First-principles data

GFN1-xTB (tight binding) predicts that Ga3AlBP5 (space group R3m) has a unit cell volume (hexagonal axes) of 606.6 Å³ and a number of formula units Z of 3.
PET-MAD-S 1.6 (machine-learned potential) predicts that cubic Ti6PtAl (space group Pm-3, no. 200) has a unit cell volume of 130.0 Å³, a number of formula units Z of 1 and a volume per atom of 16.25 Å³.
DFT (PBE) predicts that cubic Al3InN4 (space group Pm-3m, no. 221) has a unit cell volume of 79.21 Å³ and a number of formula units Z of 1.
DFT (r2SCAN) predicts that orthorhombic Cu6Ga6Sn (space group Immm, no. 71) has a unit cell volume (Z = 2) of 380.4 Å³.
DFT (r2SCAN) predicts that monoclinic LaCu11Al (space group C2/m, no. 12) has a conventional cell volume of 354.1 Å³ and a number of formula units Z of 2.
DFT (r2SCAN) gives cubic CrFe4Rh (space group F-43m, no. 216) a unit cell volume of 305.3 Å³ and a number of atoms in the cell of 24.
r2SCAN+rVV10 gives monoclinic CdP8Te (space group Pc, no. 7) a unit cell volume (Z = 8) of 1862 Å³.
PBE+D3(BJ) gives 1T-SnSe2 (space group P-3m1) a cell volume of 76.77 Å³ and a number of atoms in the cell of 3.
LAK predicts that La2MgTiO6 (space group P21/c) has a unit cell volume of 249.6 Å³ and a number of atoms in the cell of 20.
PBE+D3(BJ) gives monoclinic NbSnS2Se2 (space group Cm, no. 8) a cell volume (12 atoms) of 269.0 Å³.
DFT (r2SCAN) gives Li2TlDyO4 (space group I-4m2) a volume of the conventional unit cell of 191.5 Å³ and a number of formula units Z of 2.
DFT (PBEsol) gives La3Rh4Ge4 (space group Immm) a unit cell volume (Z = 2) of 438.5 Å³.
DFT (PBEsol) gives orthorhombic CoMo3 (space group Immm, no. 71) a unit cell volume (8 atoms) of 113.7 Å³ and a volume per atom of 14.21 Å³.
MACE-MPA-0+D3(BJ) (machine-learned potential) gives monoclinic InGaSc2O6 (space group Cm, no. 8) a cell volume V of 255.7 Å³ and a number of formula units Z of 2.
revTPSS gives trigonal MgCdSe2 (space group P3m1, no. 156) a conventional cell volume of 222.7 Å³ and a number of formula units Z of 2.
DFT (r2SCAN) gives tetragonal Ba2FeMoO6 (space group I4/mmm, no. 139) a unit cell volume (Z = 4) of 526.0 Å³.
r2SCAN+D4 gives Mg2Hg4Se5S (space group Cm) a unit-cell volume (24 atoms) of 658.7 Å³.
r2SCAN+SOC predicts that trigonal SrZrPt2Zn2 (space group P-3m1, no. 164) has a volume of the unit cell (6 atoms) of 123.9 Å³.
DFT (r2SCAN) gives monoclinic FeNiSi2 (space group P2_1, no. 4) a conventional cell volume (8 atoms) of 86.08 Å³ and a volume per atom of 10.76 Å³.
MACE-MPA-0+D3(BJ) (machine-learned potential) gives trigonal GaVC2 (space group P3m1, no. 156) a unit cell volume (Z = 3) of 140.8 Å³ and a volume per atom of 11.73 Å³.
DFT (PBEsol) predicts that rhombohedral Mg4ZnSe2Te3 (space group R3m, no. 160) has a unit-cell volume (hexagonal axes) of 882.4 Å³ and a number of atoms in the cell of 30.
r2SCAN+U predicts that CrAsO4 (space group Imma) has a unit cell volume (Z = 12) of 920.9 Å³.
DFT (PBEsol) predicts that monoclinic Tl2HfBr2I4 (space group C2/m, no. 12) has a unit cell volume (Z = 2) of 645.9 Å³.
DFT (r2SCAN) predicts that ScNbTc4 (space group F-43m) has a volume of the conventional unit cell (24 atoms) of 391.0 Å³.